Simulation summary

We ran HSE06 on N_O in amorphous Ge33.33O66.67 (at.%) (remark: this method missed its lab check; a learned potential made the glass) and found that its standard deviation of the site distribution of vertical levels for the 0 to -1 transition, referenced to the valence band top is 0.17 eV and its standard deviation of the site distribution of vertical levels for the -1 to 0 transition, referenced to the valence band top is 0.54 eV. We ran HSE06 on C_N in amorphous Hf18.18Si18.18N18.18O45.45 (at.%) (remark: this method missed its lab check in oxides; a learned potential made the glass) and found that its standard deviation of the site distribution of vertical levels for the +2 to +1 transition, referenced to the valence band top is 0.30 eV, its standard deviation of the site distribution of vertical levels for the +1 to +2 transition, referenced to the valence band top is 0.42 eV, its standard deviation of the site distribution of vertical levels for the 0 to +1 transition, referenced to the valence band top is 0.15 eV, its standard deviation of the site distribution of vertical levels for the 0 to -1 transition, referenced to the valence band top is 0.33 eV and its standard deviation of the site distribution of vertical levels for the -1 to 0 transition, referenced to the valence band top is 0.24 eV. We ran HSE06 on holes trapped by the film itself in amorphous Si40N40O20 (at.%) (remark: this method missed its lab check in oxides; a learned potential made the glass) and found that its standard deviation of the site distribution of vertical levels for the +1 to 0 transition, referenced to the valence band top is 0.43 eV. When Ag_i in amorphous Sr20Ti20O60 (at.%) is calculated with HSE06 (remark: this method missed its lab check; a learned potential made the glass), the standard deviation of the site distribution of vertical levels for the +2 to +1 transition, referenced to the valence band top is 0.26 eV, the standard deviation of the site distribution of vertical levels for the 0 to +1 transition, referenced to the valence band top is 0.24 eV and the standard deviation of the site distribution of vertical levels for the -1 to 0 transition, referenced to the valence band top is 0.44 eV. We ran HSE06 on Mg_Si in amorphous Si33.33O66.67 (at.%) (remark: this method missed its lab check; a learned potential made the glass; HSE06 spreads holes too much in silica) and found that its standard deviation of the site distribution of vertical levels for the -1 to 0 transition, referenced to the valence band top is 0.11 eV, its standard deviation of the site distribution of vertical levels for the -1 to -2 transition, referenced to the valence band top is 0.48 eV and its standard deviation of the site distribution of vertical levels for the -2 to -1 transition, referenced to the valence band top is 0.18 eV. When Ru_Al in amorphous Al25Hf12.5O62.5 (at.%) is calculated with HSE06 (remark: this method missed its lab check; a learned potential made the glass), the standard deviation of the site distribution of vertical levels for the +3 to +2 transition, referenced to the valence band top is 0.65 eV, the standard deviation of the site distribution of vertical levels for the +2 to +1 transition, referenced to the valence band top is 0.38 eV, the standard deviation of the site distribution of vertical levels for the +1 to +2 transition, referenced to the valence band top is 0.45 eV, the standard deviation of the site distribution of vertical levels for the +1 to 0 transition, referenced to the valence band top is 0.57 eV, the standard deviation of the site distribution of vertical levels for the 0 to +1 transition, referenced to the valence band top is 0.52 eV and the standard deviation of the site distribution of vertical levels for the 0 to -1 transition, referenced to the valence band top is 0.56 eV.